NiTeO4 (P21/c) by r2SCAN+U → mean phonon frequency (Ni) 222 cm-1, mean phonon frequency (Te) 256 cm-1, mean phonon frequency (O) 473 cm-1
filled skutterudite CeRu4P12 by DFT-r2SCAN → mean phonon frequency 291 cm-1, Debye temperature of the mean phonon frequency 559 K, widest phonon gap 18 cm-1, zero point energy 54.2 meV/atom, isochoric specific heat at 298 K 0.388 J/(g K)